La₂Ni₃Ge₅ (Ibam, #72) by r2SCAN → interband part of Im ε(ω) at a photon energy of 0.5 eV 82, interband part of Im ε(ω) at a photon energy of 0.75 eV 44, interband part of Im ε(ω) at a photon energy of 1 eV 29, interband part of Im ε(ω) at a photon energy of 1.25 eV 24, interband part of Im ε(ω) at a photon energy of 1.5 eV 21, interband part of Im ε(ω) at a photon energy of 2 eV 19
TiVRh6 (P4/mmm) by r2SCAN → interband part of Im ε(ω) at a photon energy of 3 eV 25, interband part of Im ε(ω) at a photon energy of 5 eV 6.1
MgPdGa₂ (Cmcm, #63) by r2SCAN → interband part of Im ε(ω) at a photon energy of 3 eV 15, interband part of Im ε(ω) at a photon energy of 5 eV 5.2
Ti₂Au₃Zn₃ (R3m, #160) by r2SCAN → interband part of Im ε(ω) at a photon energy of 0.5 eV 58, interband part of Im ε(ω) at a photon energy of 0.75 eV 40, interband part of Im ε(ω) at a photon energy of 1 eV 43, interband part of Im ε(ω) at a photon energy of 1.25 eV 30, interband part of Im ε(ω) at a photon energy of 1.5 eV 20, interband part of Im ε(ω) at a photon energy of 2 eV 11
ScRh2Ge (Cmcm) by r2SCAN → interband part of Im ε(ω) at a photon energy of 3 eV 12, interband part of Im ε(ω) at a photon energy of 5 eV 11
Sc3Ag2Au (P4/mmm) by r2SCAN → interband part of Im ε(ω) at a photon energy of 0.5 eV 67, interband part of Im ε(ω) at a photon energy of 0.75 eV 21, interband part of Im ε(ω) at a photon energy of 1 eV 8.4, interband part of Im ε(ω) at a photon energy of 1.25 eV 6.4, interband part of Im ε(ω) at a photon energy of 1.5 eV 7.0, interband part of Im ε(ω) at a photon energy of 2 eV 5.3
Ba₂AgGe (P2₁/m, #11) by r2SCAN → interband part of Im ε(ω) at a photon energy of 3 eV 7.8, interband part of Im ε(ω) at a photon energy of 5 eV 4.7
ScNi₂Ga₂ (I4/mmm, #139) by r2SCAN → interband part of Im ε(ω) at a photon energy of 0.5 eV 86, interband part of Im ε(ω) at a photon energy of 0.75 eV 42, interband part of Im ε(ω) at a photon energy of 1 eV 36, interband part of Im ε(ω) at a photon energy of 1.25 eV 17, interband part of Im ε(ω) at a photon energy of 1.5 eV 15, interband part of Im ε(ω) at a photon energy of 2 eV 12
Hf6RuSi2 (P-62m) by r2SCAN → interband part of Im ε(ω) at a photon energy of 0.5 eV 78, interband part of Im ε(ω) at a photon energy of 0.75 eV 45, interband part of Im ε(ω) at a photon energy of 1 eV 38, interband part of Im ε(ω) at a photon energy of 1.25 eV 24, interband part of Im ε(ω) at a photon energy of 1.5 eV 26, interband part of Im ε(ω) at a photon energy of 2 eV 19
CaAgGe₂ (P2₁/m, #11) by r2SCAN → interband part of Im ε(ω) at a photon energy of 3 eV 17, interband part of Im ε(ω) at a photon energy of 5 eV 7.4
Cu₃Ag₂Al₈ (Cmmm, #65) by r2SCAN → interband part of Im ε(ω) at a photon energy of 3 eV 22, interband part of Im ε(ω) at a photon energy of 5 eV 4.3
ZnAl4 (R-3m) by r2SCAN → interband part of Im ε(ω) at a photon energy of 3 eV 7.9, interband part of Im ε(ω) at a photon energy of 5 eV 1.4
ZrPdCuAl (F4̄3m, #216) by r2SCAN → interband part of Im ε(ω) at a photon energy of 0.5 eV 5.7, interband part of Im ε(ω) at a photon energy of 0.75 eV 36, interband part of Im ε(ω) at a photon energy of 1 eV 36, interband part of Im ε(ω) at a photon energy of 1.25 eV 29, interband part of Im ε(ω) at a photon energy of 1.5 eV 24, interband part of Im ε(ω) at a photon energy of 2 eV 12
LaNi₆Ga₄ (P6̄m2, #187) by r2SCAN → interband part of Im ε(ω) at a photon energy of 0.5 eV 69, interband part of Im ε(ω) at a photon energy of 0.75 eV 48, interband part of Im ε(ω) at a photon energy of 1 eV 44, interband part of Im ε(ω) at a photon energy of 1.25 eV 33, interband part of Im ε(ω) at a photon energy of 1.5 eV 25, interband part of Im ε(ω) at a photon energy of 2 eV 18
Fe2P-type Mn2P (P-62m) by r2SCAN → interband part of Im ε(ω) at a photon energy of 0.5 eV 64, interband part of Im ε(ω) at a photon energy of 0.75 eV 50, interband part of Im ε(ω) at a photon energy of 1 eV 26, interband part of Im ε(ω) at a photon energy of 1.25 eV 28, interband part of Im ε(ω) at a photon energy of 1.5 eV 27, interband part of Im ε(ω) at a photon energy of 2 eV 20
Y6As5Se (C2/m) by r2SCAN → interband part of Im ε(ω) at a photon energy of 3 eV 9.2, interband part of Im ε(ω) at a photon energy of 5 eV 9.1